Ca2Mg2Cu, (11-20) film, about 8 Å thick (on the ordered crystal's own axes), with Sr for the outermost Ca by GGA-PBEsol -> mean distance to the nearest neighbour 2.763 Å, height between the outermost atoms 5.812 Å, distance from a replaced site to the nearest atom of the rest of the film 3.012 Å
SnGeSeTe in R3m, (10-10) biaxial strain, ε∥ = +2%, ε⊥ = 0 by HSE -> mean distance to the nearest neighbour 2.828 Å, shortest distance from Te to its first shell of neighbours 2.835 Å, longest distance from Te to its first shell of neighbours 2.854 Å
Sn2Rh in Pnma, shear strain of +3.6% between the [001] and [100] directions by r²SCAN -> mean distance to the nearest neighbour 2.732 Å, shortest distance from Sn to its first shell of neighbours 2.710 Å, longest distance from Sn to its first shell of neighbours 3.613 Å
PtMoTiSi3 in Amm2, [001] axis strained by +2.4%, remaining dimensions unchanged by GGA-PBEsol -> mean distance to the nearest neighbour 2.526 Å, shortest distance from Pt to its first shell of neighbours 2.365 Å, longest distance from Pt to its first shell of neighbours 2.365 Å
BaOsFeO6 in P-31m by r²SCAN (remark: doubtful: two programs disagree under PBEsol) -> mean distance to the nearest neighbour 1.984 Å
AuNiPdTi, thin (100)-oriented layer, ≈8 Å thick, Au → Cd substitution at the outermost Au sites by GGA-PBEsol -> mean distance to the nearest neighbour 2.585 Å, height between the outermost atoms 6.587 Å, distance from a replaced site to the nearest atom of the rest of the film 2.754 Å
AgSr2O2I in R-3m, lattice parameters set to Sr2AgO2Br values by r²SCAN -> mean distance to the nearest neighbour 2.357 Å, mean distance from the I site to its 6 nearest neighbours 3.344 Å
IrRu5Nb2 in Amm2, lattice parameters set to V2Ru5Ir values by r²SCAN -> mean distance to the nearest neighbour 2.622 Å, mean distance from the Nb site to its 12 nearest neighbours 2.675 Å
ScGaAlN3 in Imm2, -3% biaxial strain in the (001) plane, other dimensions held by r²SCAN -> mean distance to the nearest neighbour 2.030 Å, shortest distance from N to its first shell of neighbours 1.993 Å, longest distance from N to its first shell of neighbours 2.172 Å
ScInGe2O7 in C2, lattice parameters set to YScGe2O7 values by r²SCAN -> mean distance to the nearest neighbour 1.825 Å, mean distance from the In site to its 6 nearest neighbours 2.222 Å
tetrapalladium sulfide (Pd4S) in P-42_1c, [110] axis strained by +2%, remaining dimensions unchanged by r²SCAN -> mean distance to the nearest neighbour 2.358 Å, shortest distance from Pd to its first shell of neighbours 2.347 Å, longest distance from Pd to its first shell of neighbours 2.509 Å
Ni2Pt3Co (100) in C2/m, 6.5-Å-thick slab by r²SCAN -> mean distance to the nearest neighbour 2.602 Å, distance between the film's outermost nuclei 4.310 Å, shortest distance between two atoms 2.592 Å
SnGaIr2Ba (100) in P4/nmm, 6.6-Å-thick slab by r²SCAN -> mean distance to the nearest neighbour 2.704 Å, distance between the film's outermost nuclei 4.984 Å, shortest distance between two atoms 2.472 Å
Sc4Au3In in R-3m, (11-20) surface, 4.8 Å film by r²SCAN -> mean distance to the nearest neighbour 2.755 Å, distance between the film's outermost nuclei 3.297 Å, shortest distance between two atoms 2.703 Å
Al2Ni2Ru3Ti3 (010) in Amm2, 4.1-Å-thick slab by r²SCAN -> mean distance to the nearest neighbour 2.454 Å, distance between the film's outermost nuclei 2.429 Å, shortest distance between two atoms 2.408 Å
BiTlSTe in R3m, lattice parameters set to KBiSTe values by HSE -> mean distance to the nearest neighbour 3.012 Å, mean distance from the Tl site to its 6 nearest neighbours 3.388 Å
scandium oxyiodide (ScOI) in C2/m, (100) biaxial strain, ε∥ = -3%, ε⊥ = 0 by HSE06+D3 -> mean distance to the nearest neighbour 2.378 Å, shortest distance from I to its first shell of neighbours 2.871 Å, longest distance from I to its first shell of neighbours 4.268 Å
Zn3Cd2STe4 in R3m, shear strain of +2.25% between the [1-100] and [11-20] directions by HSE -> mean distance to the nearest neighbour 2.600 Å, shortest distance from Te to its first shell of neighbours 2.638 Å, longest distance from Te to its first shell of neighbours 2.811 Å
RhAg2F8 in C2/m, (001) surface, 8.7 Å film by GGA-PBEsol -> mean distance to the nearest neighbour 1.955 Å, distance between the film's outermost nuclei 7.412 Å, shortest distance between two atoms 1.880 Å
Be2CaP2 (10-11) in P-3m1, 8.7-Å-thick slab by HSE -> mean distance to the nearest neighbour 2.299 Å, distance between the film's outermost nuclei 6.437 Å, shortest distance between two atoms 2.066 Å
RuMnCaSi2 (100) in I-4m2, 6.0-Å-thick slab by r²SCAN -> mean distance to the nearest neighbour 2.520 Å, distance between the film's outermost nuclei 4.394 Å, shortest distance between two atoms 2.346 Å
AlCuNiTa in F-43m, lattice parameters set to TaIrCuAl values by r²SCAN -> mean distance to the nearest neighbour 2.666 Å, mean distance from the Ni site to its 8 nearest neighbours 2.666 Å
SnLi2Cs2O4 in C2/m, lattice parameters set to Rb2Li2SnO4 values by r²SCAN -> mean distance to the nearest neighbour 2.146 Å, mean distance from the Cs site to its 18 nearest neighbours 3.191 Å